{"compound": "ordered Al₀.₇₅In₀.₂₅N", "space_group": "Pm3̄m, cubic", "method": "PET-OMat-S (machine-learned potential)", "ΔH_mix relative to AlN (Fm3̄m) and InN (Fm3̄m) [meV per atom]": 258.6}